{"compound": "PtSnS₃", "space_group": "Pnma", "method": "HSE06 hybrid DFT", "calculated least direct gap [eV]": 0.65, "calculated band gap with spin-orbit coupling [eV]": 0.35, "calculated least direct gap with spin-orbit coupling [eV]": 0.67}
{"compound": "YFe₄Sb₂", "space_group": "P4₂/mnm", "method": "r2SCAN meta-GGA", "plasma frequency [eV]": 2.72, "rms Fermi velocity [×10⁵ m/s]": 2.99, "resistivity times mean free path [×10⁻¹⁶ Ω m²]": 23.3, "lowest plasma frequency [eV]": 2.20, "highest plasma frequency [eV]": 3.55, "resistivity times mean free path along best axis [×10⁻¹⁶ Ω m²]": 15.7}
{"compound": "CuScTe₂", "space_group": "P3m1", "method": "r2SCAN+rVV10", "gap slope with pressure [meV/GPa]": -36.5, "calculated gap slope with log volume [eV]": 2.28, "calculated least direct gap slope with log volume [eV]": 1.04, "hydrostatic bulk modulus [GPa]": 62.4}
{"compound": "Ta5Sn2C3", "space_group": "R-3m", "method": "DFT (PBEsol)", "calculated band gap [eV]": 0.00}
{"compound": "dilead trioxide", "space_group": "P2₁/c", "method": "HSE06 with spin-orbit coupling", "calculated band gap [eV]": 1.83}
{"compound": "Y₃Cu₂Zn₇", "space_group": "R3̄m", "method": "r2SCAN meta-GGA", "volume [Å³/atom]": 17.3}
{"compound": "MgPtAu2O4", "space_group": "P2/m", "method": "r2SCAN meta-GGA", "lattice thermal conductivity along a at 300 K by the Boltzmann equation in r2SCAN [W/(m K)]": 12.94, "lattice thermal conductivity along b at 300 K by the Boltzmann equation in r2SCAN [W/(m K)]": 31.89, "lattice thermal conductivity along c at 300 K by the Boltzmann equation in r2SCAN [W/(m K)]": 30.89, "free path beyond which half of the heat is carried at 300 K by the Boltzmann equation in r2SCAN [nm]": 84.8, "mean lattice thermal conductivity with one isotope of each element at 300 K by the Boltzmann equation in r2SCAN [W/(m K)]": 26.16, "share of the heat-carrying phonons' scattering that is by four-phonon collisions at 300 K by the Boltzmann equation in r2SCAN [%]": 14.3}
{"compound": "Cs₂CdZnP₂", "space_group": "P6̄m2", "method": "PET-OMat-S (machine-learned potential)", "lowest optical phonon at the zone centre (negative if imaginary) [cm⁻¹]": 36.47}
{"compound": "Cd₄Te₃Se", "space_group": "P4̄3m", "system": "selenium vacancy defect", "method": "DD-RSH-CAM", "remark": "further charges may be stable", "transition level above valence band (+2/0) [eV]": 1.23, "transition level below conduction band (+2/0) [eV]": 0.61}
{"compound": "KCuFeS₂", "space_group": "I4̄m2", "method": "r2SCAN meta-GGA", "formation energy [eV/atom]": -0.78}
{"compound": "PbCu₂O₂", "space_group": "C2/c", "system": "temperature: 900, bands: hse06, carriers: electrons, doping: 19", "method": "AMSET without the carriers' screening of phonons (r2SCAN's bands fitted to HSE06's, with spin-orbit coupling)", "Seebeck coefficient with 10¹⁹ electrons per cm³ at 900 K by AMSET [μV/K]": -338, "peak power factor with electrons at 900 K by AMSET [μW/(cm K²)]": 4.6, "peak power factor with electrons at 900 K by AMSET along the best axis [μW/(cm K²)]": 6.4, "ratio of the best axis's peak power factor with electrons at 900 K by AMSET to the worst axis's at that doping": 2.3, "peak figure of merit with electrons at 900 K for an assumed lattice": 0.32}
{"compound": "SrRh₂Ga₂", "space_group": "Fddd", "system": "(111) facet, Sr-terminated, with Ga beneath", "method": "r2SCAN meta-GGA", "work function [eV]": 3.14}
{"compound": "Ba₅Sr₅Bi₆", "space_group": "Amm2", "method": "r2SCAN+rVV10", "log moment slope with log volume": 0.01, "hydrostatic bulk modulus [GPa]": 27.6}
{"compound": "silicon(IV) selenide", "space_group": "P2₁/c", "system": "free holes", "method": "HSE06 + SOC", "Seebeck coefficient at 900 K (doping 1e+18 per cm³) [μV/K]": 800, "Seebeck coefficient at 900 K (doping 1e+19 per cm³) [μV/K]": 602, "Seebeck coefficient at 900 K (doping 1e+20 per cm³) [μV/K]": 404, "Seebeck coefficient at 900 K (doping 1e+21 per cm³) [μV/K]": 205}
{"compound": "Hf₄MoGe₃", "space_group": "I4/mcm", "method": "r2SCAN meta-GGA", "calculated band gap [eV]": 0.00}
{"compound": "MgZr₂Ir₂", "space_group": "Immm", "method": "r2SCAN meta-GGA", "quadrupole coupling size (Zr) [MHz]": 9.93, "highest NQR line (Zr) [MHz]": 2.69}